DFT results

r²SCAN+rVV10 gives a cubic C(110)/chalcopyrite AgAlTe2(110) junction a minimum atom–atom distance between film and substrate of 2.02 Å.
r²SCAN+rVV10 predicts that a tetragonal TaO2(110)/cubic Ge(100) junction has a minimum atom–atom distance between film and substrate of 1.94 Å and an interfacial dipole of -0.916 eV.
r²SCAN+rVV10 predicts that a tetragonal Ti5Si4(100)/hexagonal InGaO3(10-10) junction has a minimum atom–atom distance between film and substrate of 1.88 Å and an interfacial dipole of -0.40 eV.
r²SCAN+rVV10 predicts that a cubic TiN(100)/tetragonal ZnGeP2(110) junction has a minimum atom–atom distance between film and substrate of 2.62 Å and an interfacial dipole of -2.40 eV.
r²SCAN+rVV10 predicts that a hexagonal Be(0001)/zircon-type ZrSiO4(100) junction has a minimum atom–atom distance between film and substrate of 1.62 Å and an interfacial dipole of 1.34 eV.
r²SCAN+rVV10 gives Pm-3m CoAl(110) on Fd-3m Si(110) a minimum atom–atom distance between film and substrate of 2.20 Å and an interfacial dipole of 0.05 eV.
r²SCAN+rVV10 predicts that a TiSi2(010) [Cmcm]/cubic KTaO3(100) junction has a minimum atom–atom distance between film and substrate of 1.95 Å.
r²SCAN+rVV10 gives a tetragonal CrO2(100)/cubic Dy2O3(110) junction a minimum atom–atom distance between film and substrate of 1.77 Å and an interfacial dipole of 2.54 eV.
r²SCAN+rVV10 predicts that R-3m PdCoO2(0001) on Pnna SnWO4(100), fit 2 has a minimum atom–atom distance between film and substrate of 2.01 Å and an interfacial dipole of -0.532 eV.
r²SCAN+rVV10 gives R-3m NaTmS2(10-14) on Fd-3m Ge(100) a minimum atom–atom distance between film and substrate of 2.44 Å and an interfacial dipole of -1.44 eV.
r²SCAN+rVV10 predicts that a cubic PtAl(100)/tetragonal RuIn3(001) junction has a minimum atom–atom distance between film and substrate of 2.61 Å and an interfacial dipole of 0.39 eV.
r²SCAN+rVV10 predicts that a cubic TiC(100)/tetragonal Ga2AsP(100) [zincblende (110)] junction has a minimum atom–atom distance between film and substrate of 1.83 Å and an interfacial dipole of 0.515 eV.
r²SCAN+rVV10 gives a rhombohedral Bi(01-12)/hexagonal BaAgSb(10-10) junction a minimum atom–atom distance between film and substrate of 2.94 Å and an interfacial dipole of 0.40 eV.
r²SCAN+rVV10 gives P63/mmc NiAs(10-11) on P63mc AlN(10-10), fit 2 a minimum atom–atom distance between film and substrate of 1.94 Å and an interfacial dipole of 0.495 eV.
r²SCAN+rVV10 predicts that R-3 ZnSnF6(01-12) on P3221 SiO2(10-10) has a minimum atom–atom distance between film and substrate of 1.60 Å.
r²SCAN+rVV10 predicts that a tetragonal Mo5Si3(100)/orthorhombic SrSi6N8(100) junction has a minimum atom–atom distance between film and substrate of 2.08 Å and an interfacial dipole of -0.619 eV.
r²SCAN+rVV10 predicts that a cubic ZrN(100)/hexagonal MgTe(10-10) junction has a minimum atom–atom distance between film and substrate of 2.16 Å and an interfacial dipole of -1.87 eV.
r²SCAN+rVV10 predicts that a hexagonal FeSn(0001)/zinc-blende AlSb(111)B junction has a minimum atom–atom distance between film and substrate of 2.45 Å and an interfacial dipole of -0.443 eV.
r²SCAN+rVV10 predicts that a tetragonal ZnSiAs2(100)/cubic AlP(100) junction, lattice match 2 has a d_min across the interface of 2.31 Å and an interfacial dipole of -0.43 eV.
r²SCAN+rVV10 gives a rhombohedral BiAlO3(11-20)/tetragonal Ga2AsP(112) [zincblende (110)] junction a minimum atom–atom distance between film and substrate of 1.89 Å.
r²SCAN+rVV10 gives an orthorhombic V3B4(001)/tetragonal InGaAs2(001) [zincblende (100)] junction a minimum atom–atom distance between film and substrate of 2.30 Å and an interfacial dipole of -0.299 eV.
r²SCAN+rVV10 predicts that Pm-3m LaSn3(111) on Fm-3m CeO2(111) has a minimum atom–atom distance between film and substrate of 2.16 Å and an interfacial dipole of -0.69 eV.
r²SCAN+rVV10 gives Cmcm NiB(111) on P63/mmc MnTe(10-12) a minimum atom–atom distance between film and substrate of 2.27 Å and an interfacial dipole of 0.922 eV.
r²SCAN+rVV10 gives a monoclinic NbSe3(10-1)/orthorhombic Ba2ZnBi2(110) junction a minimum atom–atom distance between film and substrate of 3.25 Å and an interfacial dipole of 2.09 eV.
r²SCAN+rVV10 predicts that Imm2 Cu2GeTe3(010) on R-3m Al4C3(0001) has a minimum atom–atom distance between film and substrate of 2.09 Å and an interfacial dipole of 0.74 eV.
r²SCAN+rVV10 gives Pnma Cr3C2(001) on Fm-3m LaP(100) a minimum atom–atom distance between film and substrate of 2.27 Å and an interfacial dipole of 1.42 eV.
r²SCAN+rVV10 predicts that a β-Mo2N(001)/orthorhombic SiSe2(010) junction has a minimum atom–atom distance between film and substrate of 2.56 Å and an interfacial dipole of -1.24 eV.
r²SCAN+rVV10 gives a tetragonal Ta5Si3(110)/trigonal SiO2(01-11) junction, lattice match 2 a minimum atom–atom distance between film and substrate of 2.04 Å.
r²SCAN+rVV10 predicts that a fcc Pt(100)/trigonal Sm2O2S(0001) junction, lattice match 2 has a minimum atom–atom distance between film and substrate of 2.14 Å and an interfacial dipole of 1.91 eV.
r²SCAN+rVV10 gives a tetragonal TaP(001)/hexagonal AuSn(10-11) junction a minimum atom–atom distance between film and substrate of 2.80 Å.
r²SCAN+rVV10 gives a cubic TiW(100) [bcc (100)]/trigonal HfS2(0001) junction a minimum atom–atom distance between film and substrate of 2.30 Å and an interfacial dipole of -1.17 eV.
r²SCAN+rVV10 predicts that a cubic AlAs(100)/cubic C(100) junction has a minimum atom–atom distance between film and substrate of 1.92 Å.